{"formula": "trigonal CoNiCuSn2", "sg": "P3m1, No. 156", "xc": "DFT-PBEsol", "formation energy per atom [eV atom⁻¹]": -0.13}
{"formula": "Dy4HgSe2", "sg": "R-3m", "xc": "r2SCAN+rVV10", "formation energy per atom [eV atom⁻¹]": -1.31}
{"formula": "orthorhombic Ag3Al", "sg": "Pmmn, No. 59", "xc": "OFR2", "remark": "doubtful: it includes the strain energy of another functional's geometry", "formation energy per atom [eV atom⁻¹]": -0.06}
{"formula": "monoclinic YBiO4", "sg": "P2/c, No. 13", "xc": "DFT-r2SCAN", "formation energy per atom [eV atom⁻¹]": -2.21}
{"formula": "Heusler MnRu2Sn", "xc": "r2SCAN+rVV10", "remark": "not the ground state", "formation energy per atom [eV atom⁻¹]": -0.23}
{"formula": "hexagonal ScAg3In2", "sg": "P63/mmc, No. 194", "xc": "DFT-r2SCAN", "formation energy per atom [eV atom⁻¹]": -0.20}
{"formula": "monoclinic YHf2Zr3N6", "sg": "C2/m, No. 12", "xc": "DFT-r2SCAN", "formation energy per atom [eV atom⁻¹]": -1.92}
{"formula": "HfPt2Ag", "sg": "I4/mmm", "xc": "DFT-r2SCAN", "formation energy per atom [eV atom⁻¹]": -0.82}